Calculated properties

The XPS Fe 2p signal of awaruite (FeNi3) (reference: LaFePO, in space group 129) was studied in r2SCAN, where its core-level binding energy referenced to the Fermi level equals 708.15 eV, its core-level ΔE_b equals 1.35 eV, its initial-state contribution to the core-level shift equals 1.24 eV and its final-state relaxation component of ΔBE equals 0.11 eV.
rhombohedral CaSc2Ni9 (R-3m) was studied in r2SCAN, where its m(Ca) equals -0.03 μB and its m(Sc) equals -0.10 μB.
Within r2SCAN, CrMoN2 (P-1) is found to have a shear modulus G of 203.6 GPa and a modulus of elasticity in tension of 497 GPa.
Cu4Zn (C2/m) was studied in r2SCAN, where its Cu 3d orbital occupancy per atom equals 9.8, its occupied Cu 3d band centre relative to E_F equals -3.14 eV, its Zn 3d orbital occupancy per atom equals 10 and its occupied Zn 3d band centre relative to E_F equals -7.80 eV.
ThCoSi3 (I4mm) was studied in r2SCAN, where its 450 nm reflectance equals 54 %, its 550 nm reflectance equals 54 %, its 633 nm reflectance equals 56 % and its 650 nm reflectance equals 56 %.
Within r2SCAN, trigonal PdPt2Sn6 (P-3m1) is found to have a Pd 4d orbital occupancy per atom of 9.3, an occupied Pd 4d band centre relative to E_F of -3.89 eV, a Pt 5d orbital occupancy per atom of 9.0, an occupied Pt 5d band centre relative to E_F of -4.08 eV, a Sn 5s orbital occupancy per atom of 1.5 and an occupied Sn 5s band centre relative to E_F of -7.57 eV.
Within r²SCAN+U, monoclinic NaVH3BP2O10 (C2/c) is found to have an AFM–PM transition temperature T_N of 1.8 K, a MFA critical temperature T_c of 2.9 K, a paramagnetic Curie–Weiss temperature of -2.8 K, a magnon bandwidth of 0.78 meV, a highest magnon speed of 0.50 km s⁻¹ and a smallest spin wave velocity of 0.13 km s⁻¹.
Sc3RuGa3Si2 (P-62m) was studied in r2SCAN, where its Im ε_inter at ħω = 0.5 eV equals 18, its Im ε_inter at ħω = 0.75 eV equals 24, its Im ε_inter at ħω = 1 eV equals 28, its Im ε_inter at ħω = 1.25 eV equals 21, its Im ε_inter at ħω = 1.5 eV equals 19 and its Im ε_inter at ħω = 2 eV equals 18.
Within r²SCAN+U, CoV3O8 (Iba2) is found to have an electron m* (∥ b) of 4.8 mₑ, a m_e* along a of 5.9 mₑ and an electron mass parallel to the c-axis of 7.7 mₑ.
Ba2(NO3)(OH)3 (P-62m) was studied in r2SCAN (remark: signs depend on the cell's orientation), where its ionic contribution to the Pockels coefficient r11 equals -0.35 pm/V.
monoclinic Cs2TaI4Cl2 (C2/m) was studied in r²SCAN+rVV10, where its n-type DOS effective mass equals 4.3 mₑ, its effective density of states at the conduction band edge at room temperature equals 2.2e+20 cm^-3, its energy separation to the next conduction band of the same spin equals 0.05 eV, its effective hole mass equals 6.1 mₑ, its hole DOS effective mass equals 6.6 mₑ and its effective density of states at the valence band edge at room temperature equals 4.2e+20 cm^-3.
Within r2SCAN, orthorhombic Ti5Sn2As2 (Cmce) is found to have an average atomic basin volume of titanium from Bader analysis of 11.7 Å3, an average atomic basin volume of tin from Bader analysis of 30.3 Å3 and an average atomic basin volume of arsenic from Bader analysis of 22.1 Å3.
a (1 1 0)-oriented monoclinic NaPSe3 surface (C2/m) (12.0 Å film) was studied in HSE06, where its surface electron affinity χ equals 3.85 eV.
Within HSE06 with spin–orbit coupling, free carriers (electrons) in orthorhombic CsHSi2O5 (Pnma) is found to have a S (300 K, doping 1e+18 cm⁻³) of -402 uV/K, a S (300 K, doping 1e+19 cm⁻³) of -211 uV/K and a S (300 K, doping 1e+20 cm⁻³) of -69 uV/K.
Within r²SCAN+rVV10, a (11-20)-oriented rhombohedral NaLa6OsI12 surface (R-3) (terminated by I over I) is found to have a direction-averaged surface stress (tensile positive) of 0.0 N/m.
Within r2SCAN, Mg4As2O (I4/mmm) is found to have an E_above_hull of 88 meV per atom, a cohesive energy (E_coh) of 3.53 eV atom⁻¹ and a mass per unit volume of 3.80 g/cm3.
As measured, TiS2 (C6, P-3m1) has an electron mass of 1.5 m_e (single crystal, 9e+20 carriers per cm³, 298 K, n-type, Ti-rich). rhombohedral TiS2 (R-3m) was studied in r²SCAN+rVV10, where its m_e* in the ab plane equals 0.52 mₑ and its electron mass parallel to the c-axis equals 1.9 mₑ.
spinel ZnGa2O4 (Fd-3m) (at 1.5 GPa) was studied in r2SCAN, where its mean atomic volume equals 10.3 Å^3/atom.
orthorhombic Pd14CuSi (Amm2) was studied in r2SCAN, where its electric field gradient V_zz at Cu equals 2.17 ×10²¹ V/m², its Cu-site field-gradient asymmetry parameter equals 0.02, its Cu quadrupolar coupling constant C_Q (absolute value) equals 11.5 MHz, its highest ν_NQR(Cu) equals 5.77 MHz, its electric field gradient V_zz at Si equals -1.63 ×10²¹ V/m² and its Si-site field-gradient asymmetry parameter equals 0.52.
orthorhombic RbAgH2Br4 (I222) was studied in r2SCAN (remark: without LO-TO splitting), where its top zone-centre optical mode equals 822 cm-1.
Within HSE06 with spin–orbit coupling, free carriers (electrons) in monoclinic Ag3SiP7 (P21/m) is found to have a S (600 K, doping 1e+18 cm⁻³) of -569 uV/K, a S (600 K, doping 1e+19 cm⁻³) of -373 uV/K, a S (600 K, doping 1e+20 cm⁻³) of -194 uV/K and a S (600 K, doping 1e+21 cm⁻³) of -61 uV/K.
monoclinic K2IrBr4F2 (C2/m) was studied in HSE06, where its maximum absolute site-projected moment within Ir spheres equals 0.49 μB.
Within r2SCAN, SrAlGeH (P3m1) is found to have a m_h* (ab plane) of 0.52 mₑ and a m_h* (∥ c) of 0.84 mₑ.
Within r2SCAN, monoclinic Co2Ni5Pd4 (C2/m) is found to have a Co 3d orbital occupancy per atom of 7.6, an occupied Co 3d band centre relative to E_F of -2.98 eV, a Ni 3d orbital occupancy per atom of 8.8, an occupied Ni 3d band centre relative to E_F of -2.11 eV, a Pd 4d orbital occupancy per atom of 9.3 and an occupied Pd 4d band centre relative to E_F of -3.38 eV.